| Crystal | Symmetry | Case | Functional | Remark | Result |
|---|---|---|---|---|---|
| SrMg2S3 | P-3m1 | N on S's site, site 2d at 1/3 2/3 0.8 | r²SCAN with HSE06 band edges | - | number of unpaired electrons in the +3 charge state 2; number of unpaired electrons in the +2 charge state 1; number of unpaired electrons in the +1 charge state 0.00; number of unpaired electrons in the 0 charge state 1; number of unpaired electrons in the -1 charge state 0.00 |
| zinc arsenate (Zn₃(AsO₄)₂) | No. 14 | cobalt substitutional on zinc (Co_Zn), Wyckoff position 2a (0, 0, 0) | r²SCAN with HSE06 band edges | further charges may be stable | number of unpaired electrons in the +1 charge state 4; number of unpaired electrons in the 0 charge state 3 |
| ZnMgSeS | No. 156 | vanadium substitutional on magnesium | r²SCAN with HSE06 band edges | - | number of unpaired electrons in the +2 charge state 1; number of unpaired electrons in the +1 charge state 2; number of unpaired electrons in the 0 charge state 3 |
| scandium indium oxide (Sc₂In₄O₉) | No. 165 | oxygen self-interstitial (Oᵢ) | r²SCAN with HSE06 band edges | - | number of unpaired electrons in the +2 charge state 2; number of unpaired electrons in the +1 charge state 1; number of unpaired electrons in the 0 charge state 0.00; number of unpaired electrons in the -2 charge state 0.00 |
| strontium gold oxide (SrAu₂O₄) | No. 88 | oxygen vacancy defect (Vac_O) | r²SCAN with HSE06 band edges | - | number of unpaired electrons in the 0 charge state 0.00; number of unpaired electrons in the -1 charge state 1; number of unpaired electrons in the -2 charge state 0.00 |
| InAlN2 | Pmc21 | Mg on Al's site | r²SCAN with HSE06 band edges | further charges may be stable | number of unpaired electrons in the 0 charge state 1; number of unpaired electrons in the -1 charge state 0.00 |
| Mo₂YSbO₉ | No. 15 | fluorine substitutional on oxygen (F_O), Wyckoff position 8f (0.08, 0.01, 0.9) | r²SCAN with HSE06 band edges | - | number of unpaired electrons in the +1 charge state 0.00; number of unpaired electrons in the 0 charge state 1; number of unpaired electrons in the -1 charge state 0.00 |
| dicalcium hexaborate (Ca₂B₆O₁₁) | No. 14 | beryllium substitutional on boron (Be_B), 4e site (0.01, 0.25, 0.99) | r²SCAN with HSE06 band edges | further charges may be stable | number of unpaired electrons in the 0 charge state 1; number of unpaired electrons in the -1 charge state 0.00 |
| Y6SeO12 | R-3 | Ca on Y's site | r²SCAN with HSE06 band edges | - | number of unpaired electrons in the +1 charge state 0.00; number of unpaired electrons in the 0 charge state 1; number of unpaired electrons in the -1 charge state 0.00 |
| CuTb₃SiSe₇ | No. 173 | copper vacancy defect (Vac_Cu) | r²SCAN with HSE06 band edges | further charges may be stable | number of unpaired electrons in the 0 charge state 1; number of unpaired electrons in the -1 charge state 0.00 |
| lithium hydride (LiH) | No. 225 | hydrogen self-interstitial (Hᵢ) | r²SCAN with HSE06 band edges | - | number of unpaired electrons in the +1 charge state 0.00; number of unpaired electrons in the 0 charge state 1; number of unpaired electrons in the -1 charge state 0.00 |
| rubidium sodium rhenium oxide (Rb₂Na₃ReO₆) | No. 12 | cobalt substitutional on rhenium (Co_Re) | r²SCAN with HSE06 band edges | further charges may be stable | number of unpaired electrons in the 0 charge state 4; number of unpaired electrons in the -2 charge state 2 |
| MgHgSn2P4 | I-4 | Mg vacancy | r²SCAN+rVV10 with HSE06 band edges | further charges may be stable | number of unpaired electrons in the +2 charge state 0.00; number of unpaired electrons in the +1 charge state 1; number of unpaired electrons in the -2 charge state 0.00 |
| AgTeO₃ | No. 11 | tellurium vacancy defect (Vac_Te), 2e site (0.52, 0.25, 0.68) | r²SCAN with HSE06 band edges | - | number of unpaired electrons in the -3 charge state 1; number of unpaired electrons in the -4 charge state 0.00 |
| magnesium aluminum titanium oxide (MgAl₂TiO₆) | No. 146 | lithium substitutional on magnesium (Li_Mg) | r²SCAN with HSE06 band edges | further charges may be stable | number of unpaired electrons in the 0 charge state 1; number of unpaired electrons in the -1 charge state 0.00 |
| germanium monosulfide (GeS) | No. 11 | germanium on the sulfur site (Ge_S) | r²SCAN+rVV10 with HSE06 band edges | further charges may be stable; The perfect crystal gains by a distortion that a defect or a carrier set off in another calculation, so it is probably unstable at 0 K, and these numbers are for the undistorted form | number of unpaired electrons in the 0 charge state 0.00; number of unpaired electrons in the -1 charge state 1; number of unpaired electrons in the -2 charge state 0.00 |